Simulation summary

Pr2CoGaO6 (R-3, no. 148), temperature: 300 by r2SCAN+U → phonon thermal conductivity in the c direction at 300 K from the BTE with r2SCAN+U force constants 3.76 W/(m K)